Calculated properties

r²SCAN gives Sr2HfSnO6 (Fm-3m) an elastic stiffness C11 of 338 GPa, an elastic stiffness C12 of 88.7 GPa and an elastic stiffness C44 of 89.2 GPa. r2SCAN+U gives Zn2Al3CrO8 (R-3m, #166) an elastic stiffness C11 of 362 GPa, an elastic stiffness C12 of 131 GPa, an elastic stiffness C13 of 122 GPa, an elastic stiffness C33 of 405 GPa, an elastic stiffness C44 of 90.8 GPa and an elastic stiffness C14 of 31.6 GPa. r²SCAN predicts that ZrRhSi (Pnma, #62) has an elastic stiffness C11 of 313 GPa, an elastic stiffness C12 of 131 GPa, an elastic stiffness C13 of 119 GPa, an elastic stiffness C22 of 288 GPa, an elastic stiffness C23 of 152 GPa and an elastic stiffness C33 of 321 GPa. r2SCAN+rVV10 gives CsBiCl14 (P1, #1) an elastic stiffness C11 of 12.5 GPa, an elastic stiffness C12 of 6.1 GPa, an elastic stiffness C13 of 6.9 GPa, an elastic stiffness C22 of 17.6 GPa, an elastic stiffness C23 of 6.1 GPa and an elastic stiffness C33 of 10.2 GPa. r²SCAN gives CaZnSn (P6_3mc, #186) an elastic stiffness C11 of 116 GPa, an elastic stiffness C12 of 36.4 GPa, an elastic stiffness C13 of 26.9 GPa, an elastic stiffness C33 of 71.8 GPa and an elastic stiffness C44 of 50.5 GPa. r²SCAN gives Ni5Rh3 (I-4m2, #119) an elastic stiffness C11 of 311 GPa, an elastic stiffness C12 of 190 GPa, an elastic stiffness C13 of 180 GPa, an elastic stiffness C33 of 322 GPa, an elastic stiffness C44 of 143 GPa and an elastic stiffness C66 of 150 GPa. r²SCAN gives Ni4BP (P4/mmm, #123) an elastic stiffness C11 of 311 GPa, an elastic stiffness C12 of 179 GPa, an elastic stiffness C13 of 178 GPa, an elastic stiffness C33 of 305 GPa, an elastic stiffness C44 of 63.6 GPa and an elastic stiffness C66 of 143 GPa. r²SCAN gives TaRhPdPt (I-4m2) an elastic stiffness C11 of 345 GPa, an elastic stiffness C12 of 222 GPa, an elastic stiffness C13 of 217 GPa, an elastic stiffness C33 of 385 GPa, an elastic stiffness C44 of 146 GPa and an elastic stiffness C66 of 162 GPa.